Simulation summary

Crystal; Symmetry; Functional; Result
YRh₆In₅; Cmmm; r²SCAN; "volume of the conventional unit cell 406.6 Å³; number of atoms in the cell 24; volume per atom 16.94 Å³"
Ni₁₆CoFe₆Si₇O₄₀; Imm2; r²SCAN; "volume of the conventional unit cell 1347 Å³; number of formula units Z 2"
ZrN; R3m; r2SCAN+SOC; "volume of the conventional unit cell (hexagonal axes, 12 atoms) 147.4 Å³; volume per atom 12.28 Å³"
Sc₁₆Co₂₄Ir₇Ag; C2/m; r²SCAN; volume of the conventional unit cell (96 atoms) 1389 Å³